{"formula": "BCaNi4", "sg": "P6/mmm, hexagonal", "xc": "r2SCAN meta-GGA", "bulk modulus B0 [GPa]": 151}
{"formula": "Sc3Ge2", "sg": "P4/mbm", "xc": "r2SCAN meta-GGA", "C_abs/V of a small sphere in water (400–700 nm) [μm²/μm³]": 16, "C_abs/V of a small sphere in water (700–1350 nm) [μm²/μm³]": 6.1}
{"formula": "CuIn5LaPt", "sg": "Imm2, orthorhombic", "xc": "r2SCAN meta-GGA", "resistivity–mean free path product along the worst axis [×10⁻¹⁶ Ω m²]": 25.6}
{"formula": "As2Mg2Sr", "sg": "P-3m1, trigonal", "case": "missing As atom (VAs)", "xc": "r2SCAN+rVV10 with HSE06 band edges", "remark": "further charges may be stable", "ZPL energy for electron capture by the +2 charge state [eV]": 1.64, "Franck–Condon relaxation energy on electron trapping by the +2 charge state [eV]": 0.38, "mean phonon energy Eph for capture of an electron by the +2 charge state [meV]": 24, "lower bound on the Huang–Rhys factor S for electron capture in charge state +2": 15.8, "classical NMP barrier (e⁻ capture, initial charge state +2) [eV]": 1.04, "emission maximum assuming radiative electron capture by a center of charge +2 [eV]": 1.26}
{"formula": "Br3Ga2Na", "sg": "I4/mmm, tetragonal", "xc": "r2SCAN+rVV10", "ΔE_hull [meV per atom]": 147, "crystal binding energy relative to isolated atoms [eV atom⁻¹]": 2.84, "mass per unit volume [g cm⁻³]": 3.89}
{"formula": "O4PaPu", "sg": "R-3m, rhombohedral", "xc": "r2SCAN meta-GGA", "m* of holes parallel to the (001) plane [mₑ]": 5.9, "hole effective mass along [001] [mₑ]": 4.8}
{"formula": "Ga2La", "sg": "I4_1/amd, tetragonal", "measured": "Ga2La (P6/mmm): band gap = 0 eV (a metal, no gap)", "xc": "HSE06 hybrid DFT", "theoretical energy gap [eV]": 0.00}
{"formula": "monoclinic double perovskite HfLa2MgO6", "xc": "r2SCAN meta-GGA", "number of 2p electrons per oxygen atom in filled states": 4.9, "oxygen 2p band centre (filled states only, valence band top at zero) [eV]": -1.56}
{"formula": "N4Sc5", "sg": "R-3m, rhombohedral", "xc": "r2SCAN meta-GGA", "reflectance trough wavelength [nm]": 550, "reflectance R(λ_dip) [%]": 13}
{"formula": "AgLa2P4Pd3", "sg": "P-4m2, tetragonal", "xc": "r2SCAN meta-GGA", "Pd–P nearest-neighbor distance [Å]": 2.42, "Ag–P nearest-neighbor distance [Å]": 2.58, "La–P nearest-neighbor distance [Å]": 3.20}
{"formula": "AgInS4Zn2", "sg": "I-42m, tetragonal", "xc": "strained cells' stresses (r2SCAN)", "longitudinal modulus used as AMSET input [GPa]": 101}
{"formula": "cubic O7P2Ti", "sg": "Pa-3, cubic", "xc": "HSE06 hybrid DFT", "high-frequency relative permittivity": 3.09, "index of refraction": 1.76, "Δn": 0.000, "reflectivity below the band gap": 0.076, "electronic polarizability αe [Å³ per formula unit]": 13.2}
{"formula": "AlIrTiZn", "sg": "F-43m, cubic", "case": "uniaxial strain ε = -3% along [111]", "xc": "HSE06 hybrid DFT", "theoretical energy gap [eV]": 0.68}
{"formula": "Al2Au5Ca2", "sg": "P4/mmm, tetragonal", "case": "+0.5% equibiaxial strain in (100)", "xc": "MS2", "remark": "doubtful", "density of states within about 0.2 eV of the Fermi energy [states/eV per atom]": 0.419}
{"formula": "ZrSi2(021)/Sn(100) interface", "xc": "r2SCAN+rVV10", "work of separation W_sep [J/m^2]": 1.36, "shortest distance across the interface [Å]": 2.63, "ΔΦ (film relative to the substrate) [eV]": 0.84}
{"formula": "AgCr2CuO4", "sg": "P-6m2, hexagonal", "xc": "r2SCAN+U", "ΔE_hull [meV per atom]": 0.0, "mass per unit volume [g cm⁻³]": 6.16}
{"formula": "InPd3Sb2", "sg": "Cmcm, orthorhombic", "xc": "r2SCAN meta-GGA", "shear modulus [GPa]": 32, "tensile modulus [GPa]": 87}
{"formula": "Cu3Au-type Ir3Ta", "case": "temp. 600 K", "xc": "r2SCAN meta-GGA", "remark": "metallic, and in good metals electrons carry most of the heat; by r2SCAN, their part is 94 W/(m K) at 300 K; the lattice part leaves out scattering by electrons, so may be too high", "lattice thermal conductivity κL [W/(m K)]": 17, "isotopically pure lattice thermal conductivity [W/(m K)]": 17, "lattice contribution to the thermal conductivity with 100 nm grains [W/(m K)]": 13, "lattice thermal diffusivity [mm²/s]": 6.0, "heat capacity at constant volume (Cv) [MJ/(m³ K)]": 2.77, "heat-capacity-weighted anharmonic linewidth (% of frequency)": 0.48}
{"formula": "Cl2CuFK", "sg": "I4/mcm, tetragonal", "xc": "HSE06 hybrid DFT", "theoretical smallest valence-to-conduction band separation at the same k-point [eV]": 3.26}
{"formula": "AgBi2Sc", "sg": "P4/nmm, tetragonal", "xc": "r2SCAN+rVV10", "imaginary dielectric function ε2 (interband only) at 0.5 eV": 65, "imaginary dielectric function ε2 (interband only) at 0.75 eV": 27, "imaginary dielectric function ε2 (interband only) at 1 eV": 32, "imaginary dielectric function ε2 (interband only) at 1.25 eV": 35, "imaginary dielectric function ε2 (interband only) at 1.5 eV": 31, "imaginary dielectric function ε2 (interband only) at 2 eV": 23}
{"formula": "Cl2F3Pu2", "sg": "C2/m, monoclinic", "xc": "r2SCAN+U", "mass per unit volume [g cm⁻³]": 7.88}
{"formula": "ordered Mo0.5W0.5", "sg": "P4/nmm, tetragonal", "case": "(2,2) superlattice", "xc": "DFT (PBEsol)", "bulk modulus B0 [GPa]": 302}
{"formula": "CeNa2S3", "sg": "C2/m, monoclinic", "xc": "r2SCAN meta-GGA", "remark": "without LO-TO splitting", "highest Γ-point phonon frequency [cm^-1]": 292}
{"formula": "AgInMn2Te4", "sg": "I-42m, tetragonal", "case": "-1.5% equibiaxial strain in (001)", "xc": "MS0", "magnetic moment per atom [Bohr magnetons per atom]": 0.00}